Formula	Symmetry	Method	Remark	Result
orthorhombic KScHfO4	Pmma, #51	DFT (r2SCAN)	-	volume of the unit cell 224.1 Å³; number of formula units Z 2
tetragonal CaCu2Ge2	I4/mmm, #139	DFT (r2SCAN)	-	volume of the unit cell (10 atoms) 172.2 Å³
monoclinic NiBi2	C2/m, #12	WC	-	volume of the unit cell 278.7 Å³; number of atoms in the cell 12; volume per atom 23.22 Å³
cubic K4SnS4	P-43m, #215	PW91	-	volume of the unit cell (9 atoms) 283.0 Å³
orthorhombic Hg3CdSe2Te2	Pmm2, #25	DFT (PBEsol)	-	volume of the unit cell 251.9 Å³; number of atoms in the cell 8
21R-carborundum	R3m, #160	MEAM (force field)	-	volume of the unit cell (hexagonal axes, Z = 21) 434.8 Å³
orthorhombic FeNi2Zn	Pmmm, #47	DFT (PBEsol)	-	volume of the unit cell (4 atoms) 44.74 Å³
alpha-tristrontium phosphate	R-3m, #166	AM05	-	volume of the unit cell (hexagonal axes, Z = 3) 499.2 Å³; volume per atom 12.80 Å³
cubic neodymium orthochromite	Pm-3m, #221	MACE-MPA-0 (machine-learned potential)	not the ground state	volume of the unit cell 59.39 Å³; number of atoms in the cell 5
rhombohedral In2TeSe	R3m, #160	r2SCAN+rVV10	-	volume of the unit cell (hexagonal axes) 391.0 Å³; number of formula units Z 3
orthorhombic Rh2Zn	Immm, #71	DFT (r2SCAN)	-	volume of the unit cell 82.08 Å³; number of formula units Z 2; volume per atom 13.68 Å³
HfZrTa4	F-43m	BEEF-vdW	-	volume of the unit cell (24 atoms) 487.1 Å³; volume per atom 20.30 Å³